Computed values

Calculations on triclinic Au2Pd5O8 (P-1) (gap: own, wavelength: 193, period: 100, width: 30, height: 150) with r²SCAN with the gap of VASP's r²SCAN, with independent particles yield an optical constant n of the film at a wavelength of 193 nm of 1.92 and a film extinction coefficient at 193 nm of 1.63.